Calculations on C<sub>10</sub>H<sub>14</sub>N<sub>2</sub>O<sub>4</sub>Se [P2<sub>1</sub>] with r2SCAN+rVV10 yield an EFG V<sub>zz</sub> (Se) of -58.4 ×10²¹ V/m² and a (V<sub>xx</sub> − V<sub>yy</sub>)/V<sub>zz</sub> at the Se site of 0.49.
With r2SCAN+rVV10, we obtain for CuLiRb<sub>2</sub>Cl<sub>4</sub> [Fddd] an EFG V<sub>zz</sub> (Rb) of -2.40 ×10²¹ V/m², a (V<sub>xx</sub> − V<sub>yy</sub>)/V<sub>zz</sub> at the Rb site of 0.66, a magnitude of C<sub>Q</sub>(Rb) of 7.74 MHz, a highest NQR transition frequency for Rb of 4.14 MHz, an EFG V<sub>zz</sub> (Li) of -0.009 ×10²¹ V/m² and a (V<sub>xx</sub> − V<sub>yy</sub>)/V<sub>zz</sub> at the Li site of 0.25.
With r2SCAN+rVV10, we obtain for Ag<sub>2</sub>KSbS<sub>4</sub> [I-42m] an EFG V<sub>zz</sub> (Sb) of 1.41 ×10²¹ V/m², a (V<sub>xx</sub> − V<sub>yy</sub>)/V<sub>zz</sub> at the Sb site of 0.00, a magnitude of C<sub>Q</sub>(Sb) of 18.5 MHz, a highest NQR transition frequency for Sb of 5.55 MHz, an EFG V<sub>zz</sub> (S) of 17.6 ×10²¹ V/m² and a (V<sub>xx</sub> − V<sub>yy</sub>)/V<sub>zz</sub> at the S site of 0.58.
Calculations on RuZnTlCl<sub>6</sub> [P312] with r2SCAN+rVV10 yield an EFG V<sub>zz</sub> (Tl) of -7.87 ×10²¹ V/m², a (V<sub>xx</sub> − V<sub>yy</sub>)/V<sub>zz</sub> at the Tl site of 0.11, an EFG V<sub>zz</sub> (Zn) of 1.05 ×10²¹ V/m², a (V<sub>xx</sub> − V<sub>yy</sub>)/V<sub>zz</sub> at the Zn site of 0.08, a magnitude of C<sub>Q</sub>(Zn) of 3.09 MHz and a highest NQR transition frequency for Zn of 0.925 MHz.